Computed values

Crystal & Symmetry & Case & Theory & Remark & Result \\
\hline
Nb2WRh3Al6 & Cmmm & - & r2SCAN meta-GGA & - & average distance from W to its 12 nearest neighbors 2.850 Å \\
HfNb5C5 & C2/m & - & r2SCAN meta-GGA & - & ⟨ε_2^inter⟩ (λ = 800–2500 nm) 32.5; mean absorption cross section per unit volume of a small sphere in water at wavelengths from 700 to 1350 nm 5.2 μm² per μm³; mean absorption cross section per unit volume of a small sphere in water at wavelengths from 400 to 700 nm 13.2 μm² per μm³ \\
Rb3U2Ge2O11 & P21/c & - & r²SCAN+U & - & theoretical direct gap E_g^dir 1.68 eV; bandgap calculated with spin–orbit coupling (SOC) 1.43 eV \\
ordered Hf0.5Ti0.5Mn2 & Cmc21 & - & r2SCAN meta-GGA & - & ρ 8.15 g/cm^3; total DOS at the Fermi energy 0.596 per eV per atom \\
Ac4Ni3FeO12 & P-1 & - & r²SCAN+U & - & nearest-neighbour bond length d(Fe–O) 1.94 Å; nearest-neighbour bond length d(Ni–O) 1.95 Å; nearest-neighbour bond length d(Ac–O) 2.68 Å \\
MgScZnNi & F-43m & - & DFT (PBEsol) & - & lowest zone-center optical phonon frequency (negative if imaginary) 100.3 1/cm; electron-phonon coupling strength λ 0.367; average distance an electron travels between collisions at 300 K 6.354 nm \\
Nd5Fe2B6 & R-3m & - & r2SCAN meta-GGA & - & bulk modulus B 77 GPa \\
ZnNi4O5 & Immm & - & r²SCAN+U & - & magnetic moment per atom 0.00 μB/atom \\
Fe2Rh3Ir3 & Pmmm & - & r2SCAN meta-GGA & metallic, and in good metals electrons carry most of the heat & ratio of bulk to shear moduli (K/G) 1.89; compressional wave velocity 5.56 km s⁻¹; shear wave velocity 3.10 km s⁻¹; average speed of sound 3.45 km s⁻¹; θ_D 430 K; minimum lattice contribution to the thermal conductivity 1.1 W/m-K \\
(100) Hg2Cd2ZnTe5 surface & I-4m2 & terminated by Hg2Cd2ZnTe5 over Hg2Cd2ZnTe5, from the bulk band edges & HSE06 hybrid DFT & - & valence band maximum below the vacuum level 5.43 eV \\
HfSnTe3 & Pnma & - & r²SCAN+rVV10 & - & average net Bader charge per Hf atom 1.84 e; average net Bader charge per Sn atom 0.68 e; average net Bader charge per Te atom -0.84 e \\
NaCuMnCl6 & P312 & - & r²SCAN+U & - & nearest-neighbour bond length d(Cu–Cl) 2.37 Å; nearest-neighbour bond length d(Mn–Cl) 2.48 Å; nearest-neighbour bond length d(Na–Cl) 2.84 Å \\
Ti2Co7 & C2/m & - & r2SCAN meta-GGA & doubtful & volume 12.0 Å^3/atom \\
Mg6SSe2Te3 & Pm & -2.4% biaxial strain in the (100) plane & r²SCAN+D3(BJ)-ATM & - & direction-averaged optical dielectric constant 4.654; polarization-averaged long-wavelength refractive index 2.157 \\
Zr6FeTe2 & P-62m & - & r2SCAN meta-GGA & - & size of the spin moment per iron atom with spin-orbit interaction included 1.83 μB; total spin magnetic moment with spin-orbit coupling 1.71 μB per formula unit \\
Pt3Bi2S2 & C2/m & - & r2SCAN meta-GGA & - & optical dielectric constant (real part, 633 nm) 2.6; optical dielectric constant (imaginary part, 633 nm) 19 \\
CsCl-type RhIn & Pm-3m & - & HSE06 hybrid DFT & - & electronic density of states near the Fermi level (within about 0.4 eV) 0.396 states/eV per atom \\
SiSe & Cmc21 & - & r²SCANh & - & enthalpy of formation -0.36 eV per atom \\
NbTeS4 & P21/c & - & vdW-DF3-opt2 & - & enthalpy of formation -0.56 eV per atom \\
ZnInF4 & P1 & - & r2SCAN meta-GGA & signs depend on the cell's orientation & piezoelectric tensor component e11 -0.45 C m⁻²; piezoelectric tensor component e12 -0.43 C m⁻²; piezoelectric tensor component e13 -0.16 C m⁻²; piezoelectric tensor component e14 0.24 C m⁻²; piezoelectric tensor component e15 -0.30 C m⁻²; piezoelectric tensor component e16 -0.57 C m⁻² \\
cubic scandium oxide & - & complex of N on the O site and the O vacancy & r2SCAN meta-GGA & - & lowest energy found at a separation of 3.64 Å relative to the nearest-neighbor pair (charge state +1) 0.37 eV; lowest energy found at a separation of 3.99 Å relative to the nearest-neighbor pair (charge state +1) 0.25 eV; lowest energy found at a separation of 4.2 Å relative to the nearest-neighbor pair (charge state +1) 0.23 eV; lowest energy found at a separation of 4.24 Å relative to the nearest-neighbor pair (charge state +1) 0.18 eV; lowest energy found at a separation of 4.34 Å relative to the nearest-neighbor pair (charge state +1) 0.41 eV; lowest energy found at a separation of 4.48 Å relative to the nearest-neighbor pair (charge state +1) 0.48 eV \\
Ga7Sn & I4/mmm & - & r2SCAN meta-GGA & - & optical dielectric constant (real part, 633 nm) -59; optical dielectric constant (imaginary part, 633 nm) 23 \\
CaSi/Si(110) interface, with segregated Ga & - & - & r²SCAN with HSE06 band edges & this method failed its lab check & Schottky barrier Φ_n 0.84 eV; Schottky barrier Φ_p 0.27 eV \\
V3Mn8Ga & P3m1 & - & r2SCAN meta-GGA & - & shear modulus of elasticity 65.7 GPa; Young's modulus 152 GPa; Poisson coefficient 0.16; ρ 6.91 g/cm^3; bulk modulus 72.4 GPa; universal anisotropic index 0.31 \\